Computed values

| Crystal | Space group | Functional | Result | experiment |
|---|---|---|---|---|
| AlWO4 | C2/m | DFT-r2SCAN | density 7.69 g/cm³; energy above competing phases -16 meV/atom; cohesive energy 6.53 eV/atom | density = 7.69 g/cm³ (single crystal) |
| tetragonal potassium tetrafluorocuprate(II) | I4/mmm, #139 | r2SCAN+rVV10 | density 3.45 g/cm³; energy above competing phases 14 meV/atom; cohesive energy 3.94 eV/atom; states at Fermi level 0.12 per eV per atom | density = 3.29 g/cm³ |
| KBa | P-3m1 | DFT-r2SCAN | density 2.04 g/cm³; cohesive energy 1.43 eV/atom; states at Fermi level 0.83 per eV per atom | - |
| TlAlMo2O8 | P-3m1 | DFT-r2SCAN | density 4.63 g/cm³; energy above competing phases -12 meV/atom; cohesive energy 5.56 eV/atom | - |
| tetragonal intermetallic LuZn$_{2}$Ga$_{2}$ | I4/mmm, #139 | DFT-r2SCAN | density 8.53 g/cm³; energy above competing phases -19 meV/atom; cohesive energy 3.02 eV/atom; states at Fermi level 0.17 per eV per atom | - |
| monoclinic Bi$_{2}$O$_{6}$C$_{4}$ | C2/m, #12 | r2SCAN+rVV10 | density 6.11 g/cm³; energy above competing phases 322 meV/atom; cohesive energy 5.27 eV/atom | - |
| RbMn2ScTe4 | Fmm2 | r2SCAN+rVV10 | density 3.47 g/cm³; energy above competing phases 198 meV/atom; cohesive energy 3.59 eV/atom | - |
| monoclinic radium molybdenum oxide Ra$_{3}$MoO$_{6}$ | C2/m, #12 | DFT-r2SCAN | density 8.03 g/cm³; energy above competing phases 6 meV/atom; cohesive energy 5.37 eV/atom | - |